DFT results

FeTaTeSe₂ in Pm | HSE06+D3(BJ) (remark: not the ground state) | cell volume V (Z = 2) 221.3 Å³
cubic rubidium nickel trifluoride in Pm3̄m | r2SCAN+U | unit cell volume (5 atoms) 67.85 Å³
SrLa₂ in I4/mmm | r2SCAN+SOC | cell volume V (6 atoms) 255.5 Å³
MnAu2 in I4/mmm | DFT-r2SCAN | volume of the unit cell (Z = 2) 100.4 Å³
scandium oxide chloride in Pmmn | r2SCAN+D3(BJ) | unit cell volume 110.4 Å³ | number of formula units Z 2
fluorite-type CoSi2 in Fm-3m | PW91 | unit-cell volume 155.6 Å³ | number of atoms in the cell 12
RuCuAl₂ in R3m | OFR2 | unit cell volume (hexagonal axes, 12 atoms) 163.8 Å³ | volume per atom 13.65 Å³
TaNbMo in Imma | SevenNet-0 (machine-learned potential) | conventional cell volume (12 atoms) 218.9 Å³ | volume per atom 18.24 Å³
NiIrSi in F4̄3m | OFR2 | unit cell volume (Z = 4) 160.4 Å³
CaIn₃Ge₄ in P2₁/m | DFT-r2SCAN | volume of the conventional unit cell (16 atoms) 416.5 Å³
BeGeF₄ in R3 | HSE06+D3 | conventional cell volume (hexagonal axes, Z = 3) 258.7 Å³ | volume per atom 14.37 Å³
Ca3NiO4 in R-3c | DFT-PBEsol | conventional cell volume (hexagonal axes, 48 atoms) 615.0 Å³
Co3NiSi4 in R3 | DFT-PBE | unit cell volume (hexagonal axes, 24 atoms) 263.7 Å³
Sr3Si3H2 in Cmcm | DFT-PBEsol | unit cell volume (Z = 4) 668.2 Å³
Ba₂CaCuMn₂F₁₄ in C2/c | r2SCAN+U | conventional cell volume 1094 Å³ | number of formula units Z 4
Ti3TlC in Pm-3m | optB88-vdW | unit-cell volume 77.34 Å³ | number of formula units Z 1